First-principles data

Compound & Space group & Case & Functional & Remark & Result \\
\hline
LuPdAl & P$\bar{6}$2m, #189 & - & r2SCAN & - & a-axis lattice constant 7.224 Å; lattice constant c 3.762 Å; crystal density 9.034 g cm⁻³; mean nearest-neighbor separation 2.728 Å; minimum nearest-neighbour distance 2.593 Å \\
CoRuS$_4$ & P2$_1$/c, #14 & - & r²SCAN+SOC & - & spin-only magnetisation 0.13 T \\
CmIBr$_2$ & C2/m, #12 & - & r²SCAN+rVV10 & - & electron density-of-states effective mass 27 m_e; effective DOS N$_c$ (T = 300 K) 3.5e+21 cm^-3; ΔE to next CB (same spin) 0.03 eV; hole mass 1.2 m_e; hole eff. mass (in-plane) 1.6 m_e; m$_h$* (DOS) 1.6 m_e \\
GaNbO$_4$ & Cmcm, #63 & at the lattice parameters of LuNbO$_4$ & r2SCAN & without LO-TO splitting & highest phonon wavenumber at q = 0 (without LO–TO splitting) 886 1/cm \\